Calculated properties

| Compound | Symmetry | Method | Result |
|---|---|---|---|
| CaFeAl₃ | Pm3̄m | r2SCAN meta-GGA | imaginary part of the interband dielectric function at 0.5 eV 11; imaginary part of the interband dielectric function at 0.75 eV 7.8; imaginary part of the interband dielectric function at 1 eV 6.4; imaginary part of the interband dielectric function at 1.25 eV 5.6; imaginary part of the interband dielectric function at 1.5 eV 8.2; imaginary part of the interband dielectric function at 2 eV 14 |
| BaSrPdAg | F4̄3m | r2SCAN meta-GGA | imaginary part of the interband dielectric function at 3 eV 8.9; imaginary part of the interband dielectric function at 5 eV 3.0 |
| La₃Rh₂Pt₇ | R3̄m | r2SCAN meta-GGA | imaginary part of the interband dielectric function at 3 eV 15; imaginary part of the interband dielectric function at 5 eV 7.9 |
| Pt₈Zn₂Ga | C2/m | r2SCAN meta-GGA | imaginary part of the interband dielectric function at 0.5 eV 97; imaginary part of the interband dielectric function at 0.75 eV 63; imaginary part of the interband dielectric function at 1 eV 50; imaginary part of the interband dielectric function at 1.25 eV 44; imaginary part of the interband dielectric function at 1.5 eV 37; imaginary part of the interband dielectric function at 2 eV 27 |
| AuSn4Se2S | P2/m | r2SCAN+rVV10 | imaginary part of the interband dielectric function at 3 eV 15; imaginary part of the interband dielectric function at 5 eV 5.4 |
| Pd₈CuGe₂ | Immm | r2SCAN meta-GGA | imaginary part of the interband dielectric function at 3 eV 11; imaginary part of the interband dielectric function at 5 eV 5.5 |
| TaNb₂Au | P4mm | r2SCAN meta-GGA | imaginary part of the interband dielectric function at 3 eV 17; imaginary part of the interband dielectric function at 5 eV 12 |
| Y₅Al₂Bi | I4/mcm | r2SCAN meta-GGA | imaginary part of the interband dielectric function at 3 eV 12; imaginary part of the interband dielectric function at 5 eV 7.3 |
| ZrPo | P6₃/mmc | r2SCAN meta-GGA | imaginary part of the interband dielectric function at 0.5 eV 53; imaginary part of the interband dielectric function at 0.75 eV 45; imaginary part of the interband dielectric function at 1 eV 37; imaginary part of the interband dielectric function at 1.25 eV 30; imaginary part of the interband dielectric function at 1.5 eV 23; imaginary part of the interband dielectric function at 2 eV 20 |
| CaIn₄Ga₂ | P4/nbm | r2SCAN meta-GGA | imaginary part of the interband dielectric function at 0.5 eV 37; imaginary part of the interband dielectric function at 0.75 eV 26; imaginary part of the interband dielectric function at 1 eV 39; imaginary part of the interband dielectric function at 1.25 eV 38; imaginary part of the interband dielectric function at 1.5 eV 38; imaginary part of the interband dielectric function at 2 eV 37 |
| Y₃ScTe₄ | Cmmm | r2SCAN+rVV10 | imaginary part of the interband dielectric function at 0.5 eV 10; imaginary part of the interband dielectric function at 0.75 eV 4.7; imaginary part of the interband dielectric function at 1 eV 3.9; imaginary part of the interband dielectric function at 1.25 eV 3.3; imaginary part of the interband dielectric function at 1.5 eV 2.8; imaginary part of the interband dielectric function at 2 eV 2.5 |
| Zr₂InN | R3̄m | r2SCAN meta-GGA | imaginary part of the interband dielectric function at 3 eV 13; imaginary part of the interband dielectric function at 5 eV 7.1 |
| TmNi₄Cd | F4̄3m | r2SCAN meta-GGA | imaginary part of the interband dielectric function at 0.5 eV 74; imaginary part of the interband dielectric function at 0.75 eV 76; imaginary part of the interband dielectric function at 1 eV 40; imaginary part of the interband dielectric function at 1.25 eV 41; imaginary part of the interband dielectric function at 1.5 eV 32; imaginary part of the interband dielectric function at 2 eV 17 |
| YMg₉Au₃ | C2/m | r2SCAN meta-GGA | imaginary part of the interband dielectric function at 3 eV 8.8; imaginary part of the interband dielectric function at 5 eV 3.1 |
| Hf2TiNi4Ge4 | Immm | r2SCAN meta-GGA | imaginary part of the interband dielectric function at 3 eV 13; imaginary part of the interband dielectric function at 5 eV 11 |
| Ni₂Ta₉S₆ | P6̄2m | r2SCAN meta-GGA | imaginary part of the interband dielectric function at 0.5 eV 40; imaginary part of the interband dielectric function at 0.75 eV 27; imaginary part of the interband dielectric function at 1 eV 23; imaginary part of the interband dielectric function at 1.25 eV 24; imaginary part of the interband dielectric function at 1.5 eV 22; imaginary part of the interband dielectric function at 2 eV 19 |